Calculations on orthorhombic Ag4Al (Immm) with HSE06 hybrid DFT yield a lowest optical-branch frequency at the BZ center (negative for an imaginary mode) of 55.49 cm-1. With r2SCAN meta-GGA, we obtain for Cu in dilute solid solution in tetragonal ZrTiN2 (P4/mmm) (remark: it replaces Ti; with a chemical potential of -2.86 eV for the replaced atom) a solution energy relative to the elemental solute of 0.72 eV. With r2SCAN meta-GGA, we obtain for cubic Sr26ScO27 (Fm-3m) a net magnetic moment μ of 0.0 μB per atom. Calculations on Nb4MnCrB4 (P4/m) with MACE-MPA-0 (machine-learned potential) yield a mean atomic volume of 11 Å^3/atom.